[r2SCAN] MnAgZnIn (P4mm, No. 99): volume of the conventional unit cell = 67.70 Å³, number of formula units Z = 1, volume per atom = 16.92 Å³
[r2SCAN] cubic perovskite lanthanum aluminate: volume of the conventional unit cell = 54.17 Å³, number of formula units Z = 1
[PET-OMat-S (machine-learned potential)] Ir3Te4 (R-3m): volume of the conventional unit cell (hexagonal axes, 21 atoms) = 502.9 Å³, volume per atom = 23.95 Å³
[r2SCAN] BaAu2 (P6/mmm): volume of the conventional unit cell (3 atoms) = 85.14 Å³
[r²SCAN+rVV10] Bi8Se3 (R-3m, No. 166): volume of the conventional unit cell (hexagonal axes) = 1067 Å³, number of atoms in the cell = 33
[r²SCAN+rVV10] AgCuHgSnTe4 (I-4, No. 82): volume of the conventional unit cell = 503.0 Å³, number of formula units Z = 2
[r2SCAN] Ir3Ni2GeSi4 (Amm2, No. 38): volume of the conventional unit cell (20 atoms) = 281.2 Å³
[r2SCAN] K4(H2P2O7)2·H2O (C2/c, No. 15): volume of the conventional unit cell = 1525 Å³, number of formula units Z = 4, volume per atom = 13.15 Å³
[PET-MAD-S 1.6 (machine-learned potential)] CdPb2SSe2 (Cmc2_1, No. 36): volume of the conventional unit cell = 677.7 Å³, number of atoms in the cell = 24
[r2SCAN] YPt2ZnAl (I-4m2, No. 119): volume of the conventional unit cell = 182.2 Å³, number of atoms in the cell = 10
[r²SCAN+U+rVV10] Bi2FeO(SeO3)2Cl3 (P2_1/m, No. 11): volume of the conventional unit cell = 498.6 Å³, number of atoms in the cell = 30
[r²SCAN+rVV10] Zr2Bi (I4/mmm): volume of the conventional unit cell = 283.1 Å³, number of formula units Z = 4